First-principles data

Crystal & Space group & System & Theory & Result \\
\hline
CuInGe2P4 & I-4 & compare: mixture & BEEF-vdW & BEEF-vdW formation energy -0.129 eV atom⁻¹; BEEF-vdW ensemble spread in E_form 0.026 eV atom⁻¹; ensemble spread of the energy of decomposition into competing phases 2 meV atom⁻¹; ensemble fraction with E < E(competing-phase mixture) 22 % \\
Sc2S3 & P-3m1 & at 300 K & r2SCAN+rVV10 & upper cut-off frequency enclosing 50% of the integrated spectral thermal conductivity κ(ω) 64 cm^-1; upper cut-off frequency enclosing 90% of the integrated spectral thermal conductivity κ(ω) 161 cm^-1 \\